Computed values

| compound | symmetry | case | theory | remark | result |
|---|---|---|---|---|---|
| Sr2V3O9 | Cc | - | r2SCAN+U | - | net spin moment 0.00 Bohr magnetons per atom |
| Ag2CuInS4 | I-4 | - | r2SCAN | - | shear modulus μ 11.3 GPa; Young's modulus E 32.1 GPa; Poisson's ratio ν 0.42; ρ_calc 4.93 g/cc; B 67.2 GPa; universal anisotropy index (5G_V/GR + KV/KR − 6) 2.8 |
| HfZr5Zn6 | Cmmm | - | r2SCAN | - | shear modulus μ 52.9 GPa; Young's modulus E 138 GPa; Poisson's ratio ν 0.30; ρ_calc 7.80 g/cc; B 116 GPa; universal anisotropy index (5G_V/GR + KV/KR − 6) 1.3 |
| RbPtO6I | P312 | on the lattice of KPtO6I | G0W0+BSE | - | energy of the first bright exciton 3.428 eV |
| La2Ni | Pnma | - | r2SCAN | - | ΔHf -0.21 eV atom⁻¹ |
| TlFe2S2 | Cmcm | - | r2SCAN | - | bandgap pressure coefficient αP -7.3 meV/GPa; theoretical bandgap volume deformation potential αV 0.33 eV; theoretical hydrostatic deformation potential of the lowest direct gap (dE/d ln V) 1.40 eV; d ln μ/d ln V of the magnetic moment μ 0.22; B 45.8 GPa |
| L10 PtMn | - | (100) in-plane biaxial strain of +1% | MS-PBEl | doubtful: the run may have ended in a false, metastable or unconverged electronic or spin state | DOS within ~0.4 eV of EF 0.428 states/eV per atom |
| ordered BaW0.5Mo0.5O4 | I-4 | 600 K | r2SCAN | - | frequency at 50% cumulative lattice thermal conductivity 44 cm^-1; frequency at 90% cumulative lattice thermal conductivity 184 cm^-1 |
| K2P3 | Fddd | - | r2SCAN+rVV10 and r2SCAN | - | conduction-band Fröhlich electron–phonon coupling constant 1.96; electron polaron stabilization energy 42 meV; polaron mass for electrons 1.1 m_0; hole polaron coupling constant (Froehlich alpha) 2.87; binding energy E_pol of a hole polaron 62 meV; hole-polaron mass m_pol 3.3 m_0 |
| LiMgAlF6 | P321 | - | r2SCAN | signs depend on the cell's orientation | SHG coefficient d11 0.01 pm/V |
| BaIrN | P4_2/mmc | - | r2SCAN | - | bare conduction-electron plasma energy Ep 5.21 eV; minimum Drude plasma frequency over polarization directions 2.10 eV; energy of the lowest plasmon mode 11.41 eV; LSPR quality factor −ε′/ε″ (λ = 633 nm) 0.34; solar-weighted absorptance of an optically thick sample 46 % |
| La2SnS5 | Pbam | S vacancy (V_S), at (0.19, 0.07, 0), Wyckoff 4g, synthesis conditions most conducive to this defect | r2SCAN with HSE06 band edges | further charges may be stable | defect formation energy with EF halfway between the VBM and CBM 0.01 eV |
| Pt3Cu3Ga2 | Pmmm | - | PBEsol | - | DOS within ~0.2 eV of EF 0.253 states/eV per atom; VRH shear modulus G 71.91 GPa; polycrystalline Young's modulus (Hill) 192.7 GPa; Poisson's ratio (Hill) 0.340; isotropic aggregate VP 4.579 km/s; transverse elastic wave velocity in the polycrystal 2.254 km/s |
| Ta4NbMo3 | Pmmm | - | r2SCAN | - | stiffness coefficient c44 82.0 GPa; stiffness coefficient c55 50.8 GPa; stiffness coefficient c66 38.8 GPa |
| ordered Mg0.25Zn0.75S0.75Se0.25 | Cm | - | PBEsol | - | static relative permittivity 8.7 |
| Cs3VO(CO3)(O2)2 | Cm | - | r2SCAN | - | bulk modulus K 26 GPa |